Calculated properties

| formula | space group | functional | largest coupling of a longitudinal thickness vibration [%] | largest longitudinal piezoelectric strain coefficient [pC/N] | largest longitudinal piezoelectric stress coefficient [C/m²] | largest transverse coefficient e31,f of a clamped film [C/m²] | largest longitudinal piezoelectric voltage coefficient [mV m/N] | largest harvesting figure e31,f²/ε [GPa] |
|---|---|---|---|---|---|---|---|---|
| SbB3O6 | #5 | r²SCAN | 12.2 | 15.2 | 0.91 | 0.59 | 277.2 | 3.0 |